Crystal & Space group & Method & Remark & Enthalpy of mixing ΔH_mix from the Fm-3m end members LiF and NaF [meV per atom] \\
\hline
Na3LiF4 & Pm-3m, #221 & DFT-LDA & doubtful: the cell and its end members may not have kept one structure & 57.77 \\